1. (010) BaSrZnP2 surface (Cmc21), t_film = 8.3 Å: vdW-DF3-opt2 conduction band minimum below the vacuum level 2.05 eV
2. strontium disulfide (SrS2) (C2/c), (010) facet, t_film = 9.0 Å: HSE conduction band minimum below the vacuum level 2.52 eV
3. (001) La2Si3O9 surface (C2/m), top layer half a layer of O, then 2 O and Si, from the bulk band edges: HSE conduction band minimum below the vacuum level 1.38 eV
4. (310) cubic lead(II) titanate surface, top layer half a layer of O, then PbTiO, from the bulk band edges: HSE conduction band minimum below the vacuum level 3.36 eV
5. C14H10HgN6S2 (C2/c), (20-1) surface, ending in H (out of CH2) over H (out of CH), half a plane of C, half a plane of C, HN, half a plane of C, half a plane of C, CHNS, C (out of CH), CH (out of CH2), 2 N, CH2, CH, H (out of CHNS) and 2 C, from the bulk band edges: HSE conduction band minimum below the vacuum level 3.88 eV
6. (10-1) CaPb2UO6 surface (P21/c), top layer O, then O, from the bulk band edges: HSE conduction band minimum below the vacuum level 2.88 eV
7. (10-12) Ca3Mg2Cu2As4 surface (P-3m1), top layer half a layer of Ca, then Cu, from the bulk band edges: r²SCAN conduction band minimum below the vacuum level 2.21 eV
8. (110) CsTaB2O6 surface (Pmn21), top layer O (out of BO2), then BO (out of BO2) and 2 O, from the bulk band edges: HSE conduction band minimum below the vacuum level 1.84 eV
9. AlPSe3S (P1), (001) surface, ending in half a plane of P over SeS, from the bulk band edges: r2SCAN+rVV10 conduction band minimum below the vacuum level 4.58 eV
10. (100) In5GaAs2Sb4 surface (C2), t_film = 13.4 Å: HISS conduction band minimum below the vacuum level 4.14 eV
11. (010) ordered Hg0.25Zn0.75S surface (Pmn21), top layer HgZnS, then S, from the bulk band edges: r²SCAN conduction band minimum below the vacuum level 4.38 eV
12. (101) Mn3Nb(PO4)4 surface (P1), top layer O, then O and O, from the bulk band edges: r2SCAN+U conduction band minimum below the vacuum level 6.41 eV
13. half-Heusler TiNiSn (F-43m), (111) surface, ending in Ti over Ni, from the bulk band edges: r²SCAN conduction band minimum below the vacuum level 3.26 eV
14. caesium diuranate (Cs2U2O7) (C2/m), (010) facet, top layer Cs2U2O7, then Cs2U2O7, from the bulk band edges: r²SCAN conduction band minimum below the vacuum level 2.64 eV
15. (110) K4B10O15(OH)4 surface (C2/c), top layer half a layer of O, then H, O (out of B2O5), B (out of KB2OH), O (out of 3 O), half a layer of B, 2 O (out of 3 O), KBOH (out of KB2OH), B2O4 (out of B2O5), BH, B, half a layer of O and K2BO3, from the bulk band edges: r²SCAN conduction band minimum below the vacuum level 1.78 eV
16. In2PbF4 (I4/mmm), sheet, 3 layers: DFT-LDA conduction band minimum below the vacuum level 3.88 eV